First-principles data

TiTaRu2 [P4/mmm], +1% biaxial strain in the (001) plane, other dimensions held | DFT (PBEsol) (remark: doubtful: the average over energy may be far from the value at the Fermi level itself, and can even change the other way) | mean density of states in a window of roughly ±0.2 eV centred on E_F 0.817 states/eV per atom
AuCu3-type YSn3 [Pm-3m] | DFT (r2SCAN) (remark: doubtful) | mean density of states in a window of roughly ±0.2 eV centred on E_F 0.467 states/eV per atom
body-centered cubic K, at 2 gigapascals | DFT (PBEsol) | mean density of states in a window of roughly ±0.2 eV centred on E_F 0.676 states/eV per atom | mean carrier speed at the Fermi energy 8.192 10⁵ m/s | VRH shear modulus G 2.35 GPa | aggregate Young's modulus Y (VRH) 6.54 GPa | elastic modulus C11 11.35 GPa | elastic modulus C12 9.78 GPa [experiment: K (Im-3m) at ambient pressure: Young's modulus = 3.4 GPa; K (bcc, Im-3m) at ambient pressure: shear modulus = 1.3 GPa, C12 = 3.14 GPa (single crystal, 298 K); K (cubic, Im-3m) at ambient pressure: C11 = 3.7 GPa (single crystal, 295 K)]
tetragonal TiS [P4/nmm] | DFT (PBE) | mean density of states in a window of roughly ±0.2 eV centred on E_F 0.863 states/eV per atom | mean carrier speed at the Fermi energy 3.533 10⁵ m/s
SnTe₂, freestanding sheet, 2L, θ = 180°, Te atop Te | PBE+D3 (remark: doubtful) | mean density of states in a window of roughly ±0.2 eV centred on E_F 0.430 states/eV per atom
tetragonal LaMo₂B₂ [I4/mmm] | r2SCAN+rVV10 | mean density of states in a window of roughly ±0.2 eV centred on E_F 0.244 states/eV per atom | orientationally averaged unscreened plasma frequency 4.098 eV | Drude ħω_p (ab-plane component) 4.945 eV | Drude plasma energy ħω_p along the c axis 1.217 eV | ρ × λ (directional average) 21.94 10⁻¹⁶ Ω m² | in-plane ρλ product 15.81 10⁻¹⁶ Ω m²
B11 ZrAg, under uniaxial strain of +1.2% in the [110] direction | LDA (VWN) | mean density of states in a window of roughly ±0.2 eV centred on E_F 0.569 states/eV per atom | mean carrier speed at the Fermi energy 4.712 10⁵ m/s
Ni2Zn2SbAs [P4mm] | DFT (PBEsol) | mean density of states in a window of roughly ±0.2 eV centred on E_F 0.409 states/eV per atom | VRH shear modulus G 48.02 GPa | aggregate Young's modulus Y (VRH) 128.0 GPa | elastic modulus C11 169.2 GPa | elastic modulus C12 125.2 GPa | elastic modulus C13 87.07 GPa
SnGeSe4 [P2/m], sheet, 2 layers | PBE+D3(BJ) (remark: doubtful) | mean density of states in a window of roughly ±0.2 eV centred on E_F 0.106 states/eV per atom
ZrRuSi [F-43m] | LDA+SOC | mean density of states in a window of roughly ±0.2 eV centred on E_F 1.463 states/eV per atom | mean carrier speed at the Fermi energy 2.713 10⁵ m/s
cubic LiRuIn₂ [Fm3̄m] | DFT (r2SCAN) | mean density of states in a window of roughly ±0.2 eV centred on E_F 0.472 states/eV per atom | mean carrier speed at the Fermi energy 6.772 10⁵ m/s
hexagonal Au₂PdSn [P6̄m2] | DFT (PBE) | mean density of states in a window of roughly ±0.2 eV centred on E_F 0.481 states/eV per atom | mean carrier speed at the Fermi energy 6.720 10⁵ m/s